Calculated properties

At the r²SCAN+rVV10 level, PCl5 (space group P4/n) shows a distance between the nearest phosphorus and chlorine atoms of 1.95 Å. At the r²SCAN+U+rVV10 level, monoclinic VAgKBr₆ (space group C2) shows a distance between the nearest vanadium and bromine atoms of 2.45 Å, a distance between the nearest silver and bromine atoms of 2.61 Å and a distance between the nearest potassium and bromine atoms of 3.20 Å. At the r²SCAN level, rhombohedral Al₂CuY (space group R3̄m) shows a distance between the nearest copper and aluminum atoms of 2.54 Å, a distance between the nearest yttrium and aluminum atoms of 3.14 Å and a distance between the nearest yttrium and copper atoms of 3.14 Å. According to r²SCAN+rVV10, orthorhombic InAuLa₂Se₅ (space group Cmc2₁) has a distance between the nearest gold and selenium atoms of 2.47 Å, a distance between the nearest indium and selenium atoms of 2.59 Å and a distance between the nearest lanthanum and selenium atoms of 3.05 Å. According to r²SCAN+rVV10, monoclinic VTe₃ (space group P2₁/m) has a shortest Te–Te distance of 2.73 Å and a distance between the nearest vanadium and tellurium atoms of 2.78 Å. According to r²SCAN+rVV10, triclinic C₁₆H₁₇BrClNO₂ (space group P1̄) has a distance between the nearest carbon and bromine atoms of 1.91 Å. According to r²SCAN, monoclinic PdCa₃Sr (space group Pm) has a distance between the nearest calcium and palladium atoms of 2.92 Å, a distance between the nearest strontium and palladium atoms of 3.11 Å and a shortest Ca–Ca distance of 3.62 Å. At the r²SCAN level, MnRhAs (space group P-62m) shows a distance between the nearest rhodium and arsenic atoms of 2.46 Å and a distance between the nearest manganese and arsenic atoms of 2.66 Å.